With DFT (r2SCAN), we obtain for La₄Cu₄O₄Se₃S (P4mm) an effective LO phonon energy ħω_LO of 37 meV.

Calculations on Pb6S2Te3Se (Amm2) with TASK yield an electron band mass of 0.34 m0.

Calculations on aluminum orthophosphate (P2₁) with DFT (r2SCAN) (remark: signs depend on the cell's orientation) yield a piezoelectric matrix element e34 (stress-charge form) of -0.11 C m⁻² and a piezoelectric matrix element e36 (stress-charge form) of -0.01 C m⁻².

Calculations on Ta₄NiIr (I422) with DFT (r2SCAN) yield an elastic constant C11 of 360 GPa, an elastic constant C12 of 224 GPa, an elastic constant C13 of 152 GPa, an elastic constant C33 of 427 GPa, an elastic constant C44 of 94.6 GPa and an elastic constant C66 of 48.8 GPa.

Calculations on LaNiPO (P4/nmm) with DFT (r2SCAN) yield a zz component of the La electric-field-gradient tensor in its principal axis system of 4.02 ×10²¹ V/m², an EFG asymmetry parameter η at the La site of 0.00, a La quadrupolar coupling magnitude of 20.0 MHz, a position of the highest-frequency peak in the lanthanum NQR spectrum of 4.29 MHz, a zz component of the Ni electric-field-gradient tensor in its principal axis system of 0.90 ×10²¹ V/m² and an EFG asymmetry parameter η at the Ni site of 0.00.

Calculations on Ta₄ZnB(001) surface (P4/mcc) with DFT (PBEsol) yield a surface energy per unit area of 2.89 J/m2.

With DFT (r2SCAN), we obtain for Sr₂PdIn₃ (P6₃/mmc) a shear modulus G of 29.1 GPa, a modulus of elasticity in tension of 73.1 GPa, a Poisson's ratio ν of 0.26, a density of 6.64 g/cc, an inverse volume compressibility of 50.4 GPa and a universal anisotropic index of 0.04.

Calculations on ordered Hg₀.₆Mg₀.₄Se (R3m) with SevenNet-0 (machine-learned potential) yield a C44 of 10.51 GPa, a Poisson's ratio (Hill) of 0.369, a polycrystalline longitudinal sound velocity of 3.204 km s⁻¹, a S-wave velocity of the polycrystalline material of 1.457 km s⁻¹ and a θD from the mean sound velocity of 158.7 K.

With r²SCAN+D3(BJ), we obtain for 4Hb-tantalum disulphide a length of lattice vector a of 3.341 angstrom, a unit-cell edge length c of 23.77 angstrom, a density of 7.086 g/cc, a mean nearest-neighbor separation of 2.464 angstrom, a minimum first-shell distance around S of 2.459 angstrom and a longest S–neighbour distance in the first coordination sphere of 2.469 angstrom. Experiment gives TaS2 (P63/mmc) a = 3.332, c = 23.62 Å (4Hb). Experiment gives TaS2 (trigonal) a density of 7.1 g/cm³ (powder, pyknometric).

Calculations on Li₂Pb₃PaS₆ (C2/m) with DFT (r2SCAN) yield an n-type DOS effective mass of 1.7 m0, an effective density of states for electrons at T = 300 K of 5.7e+19 cm⁻³, an energy distance to the next-lowest conduction band with the same spin orientation of 0.00 eV, a separation between the spin-up and spin-down conduction band minima of 0.13 eV, an effective hole mass for density of states calculations of 15 m0 and a NV (300 K) of 1.4e+21 cm⁻³.

Calculations on RuNb₂O₅ (Cmcm) with DFT (r2SCAN) yield a density of 6.25 g/cc, an energy relative to competing phases of 526 meV atom⁻¹, a cohesion energy of 6.17 eV/atom and a total density of states (TDOS) at EF of 0.22 per eV per atom.

With DFT (r2SCAN), we obtain for Pd₉In₂Bi (P4/mmm) an absorptive part of the interband relative permittivity at 0.5 eV of 41, an absorptive part of the interband relative permittivity at 0.75 eV of 36, an absorptive part of the interband relative permittivity at 1 eV of 36, an absorptive part of the interband relative permittivity at 1.25 eV of 48, an absorptive part of the interband relative permittivity at 1.5 eV of 44 and an absorptive part of the interband relative permittivity at 2 eV of 29.

With r²SCAN+rVV10, we obtain for C11H12O5 (P1) a hole effective mass at 3 degrees from the crystallographic a direction of 2.0 m0, an effective mass of holes at 17° to the ac-plane normal of 9.7 m0 and a mh at 22° to the (001) plane normal of 39 m0.

With hybrid DFT (HSE06), we obtain for dipotassium hexabromoosmate(110) surface (C2/m) (11.7 Å film) a computed band gap Eg of 1.40 eV.

With DFT (r2SCAN), we obtain for Sr2RhPtIn4 (Amm2) a volume-normalized absorption cross section of a small nanosphere in water (400–700 nm) of 20 μm²/μm³ and a volume-normalized absorption cross section of a small nanosphere in water (700–1350 nm) of 6.4 μm²/μm³.

Calculations on Zr₂IrSi₂ (C2/m) with DFT (r2SCAN) yield a reflectance at 450 nm of 48 %, a reflectance at 550 nm of 48 %, a reflectance at 633 nm of 51 % and a reflectance at 650 nm of 50 %.

With r²SCAN+rVV10, we obtain for Ba₂CeThP₄ (P2/m) a heat of formation of -1.52 eV/atom.

Calculations on columbite-type nickel(II) metavanadate with r²SCAN+U yield a shear modulus G of 75 GPa and a modulus of elasticity in tension of 196 GPa.

Calculations on Pu₂O₂(CN₂) (P3̄m1) with DFT (r2SCAN) yield a computed minimum direct band gap of 0.69 eV and a computed Eg^SOC of 0.49 eV.

With OFR2, we obtain for Ti₅V₂ (R3̄m) a V/N of 15.9 Å³ per atom.

Calculations on CsAgHgS₂ (Cmme) with r²SCAN+rVV10 shifted to the HSE06 gap yield a computed E_onset − Eg of 0.45 eV, an absorption threshold for vertical transitions at α = 10 μm⁻¹ of 3.27 eV, an absorption coefficient at 589 nm from direct transitions of 0.00 per μm and a maximum theoretical PV efficiency for a 0.5-micrometer-thick absorber (direct absorption only) of 6.5 %.

Calculations on CuFeSc₂O₅ (P6̄m2) with r²SCANh yield a heat of formation of -2.75 eV/atom.

With DFT (PBEsol), we obtain for Rb₂NaAgTiSe₄ (C222) (remark: doubtful: the cell and its end members may not have kept one structure) a ΔE_mix vs. C222 Rb₂Ag₂TiSe₄ and C222 Rb₂Na₂TiSe₄ of -8.193 meV atom⁻¹.

Calculations on HgMn5Cl12 (C2/m) with r²SCAN+U+rVV10 shifted to the HSE06 gap yield a refractive index at 589 nm normal to the ab plane of 1.85, a b-axis refractive index at 589 nm of 1.91 and a RI at 589 nm (along a) of 1.91.